* B2 SiRu: LDA conventional cell volume 24.36 Å³, number of formula units Z 1
* Mg6Te5Se in C2/m: r²SCAN unit cell volume 608.2 Å³, number of atoms in the cell 24
* Cs2Rb2Se in R-3m: r²SCAN unit cell volume (hexagonal axes) 1032 Å³, number of atoms in the cell 15
* K3SbS4 in I-43m: r2SCAN+rVV10 volume of the conventional unit cell 448.0 Å³, number of formula units Z 2